Computed values

We ran DFT (r2SCAN) on iridium-193 Mössbauer spectra of Ir1 Pt4 Rh5 (space group No. 123) and found that its Ir isomer shift δ (vs. Ir metal) is 0.56 mm/s. We ran DFT (r2SCAN) on iridium-193 Mössbauer spectra of Ga4 Ir2 Rh1 (space group No. 139) and found that its Ir isomer shift δ (vs. Ir metal) is -0.77 mm/s. We ran r2SCAN+rVV10 on the 193Ir Mössbauer spectrum of La6IrSb2 (space group P-62m) and found that its Ir isomer shift δ (vs. Ir metal) is 2.38 mm/s. We ran DFT (r2SCAN) on iridium-193 Mössbauer spectra of Ge1 Ir2 Zn1 (space group No. 123) and found that its Ir isomer shift δ (vs. Ir metal) is -1.37 mm/s. When iridium-193 Mössbauer spectra of Ir1 O8 S2 Tl1 (space group No. 147) is calculated with DFT (r2SCAN), the Ir isomer shift δ (vs. Ir metal) is -2.84 mm/s. When iridium-193 Mössbauer spectra of Ga1 Ir2 Mg1 Sc4 (space group No. 166) is calculated with DFT (r2SCAN), the Ir isomer shift δ (vs. Ir metal) is 1.60 mm/s. When iridium-193 Mössbauer spectra of Bi1 Ir1 Mg2 O8 (space group No. 65) is calculated with DFT (r2SCAN), the Ir isomer shift δ (vs. Ir metal) is 1.67 mm/s. We ran DFT (r2SCAN) on iridium-193 Mössbauer spectra of B2 Gd1 Ir3 (space group No. 191) and found that its Ir isomer shift δ (vs. Ir metal) is -0.14 mm/s. We ran DFT (r2SCAN) on iridium-193 Mössbauer spectra of As2 Ir1 La1 (space group No. 63) and found that its Ir isomer shift δ (vs. Ir metal) is -0.03 mm/s.